Crystal & Functional & VBO (ZrS$_{2}$ − CaTa$_{4}$O$_{11}$) [eV] & CBO (ZrS$_{2}$ − CaTa$_{4}$O$_{11}$) [eV] \\
\hline
P-3m1 ZrS2(0001) on P6322 CaTa4O11(11-20) & r2SCAN+rVV10 with HSE06 band edges & 1.70 & -1.58 \\